First-principles data

* C₁₄H₁₁O₄Rb in C2/c: HSE06 hybrid DFT calculated E_g (1L) 4.59 eV